First-principles data

## CaCl2-type VO2
MACE-MPA-0 (machine-learned potential) results
volume of the unit cell: 62.04 Å³
number of atoms in the cell: 6

## YRhMoO6 (yttrium rhodium molybdenum oxide) (P-31c)
r2SCAN results
volume of the unit cell: 222.8 Å³
number of formula units Z: 2

## Ir2Si3 (iridium silicide) (P-3m1)
r2SCAN results
volume of the unit cell: 72.45 Å³
number of formula units Z: 1

## HfTa2B2 (hafnium tantalum boride) (P42/mnm)
r2SCAN results
volume of the unit cell (Z = 4): 262.8 Å³

## SrCuSeF (P4/nmm)
r2SCAN results
volume of the unit cell (8 atoms): 144.8 Å³
volume per atom: 18.10 Å³

## ZnBeSi2As4 (I-42m)
r2SCAN results
volume of the unit cell (Z = 2): 321.3 Å³
volume per atom: 20.08 Å³

## V2Mo3 intermetallic (Fmmm)
BEEF-vdW results
volume of the unit cell: 296.6 Å³
number of formula units Z: 4

## Ta2W5 intermetallic (C2/m)
r2SCAN results
volume of the unit cell (14 atoms): 230.3 Å³
volume per atom: 16.45 Å³

## VOF (Fddd)
PBE results
volume of the unit cell: 499.2 Å³
number of formula units Z: 16

## LaLuSbBi (R3m)
r2SCAN results
volume of the unit cell (hexagonal axes, 12 atoms): 388.9 Å³

## TiGe2O6 (P-31m)
SevenNet-0 (machine-learned potential) results
volume of the unit cell: 89.27 Å³
number of formula units Z: 1

## GaSe (Fm-3m)
LDA results
volume of the unit cell: 155.7 Å³
number of atoms in the cell: 8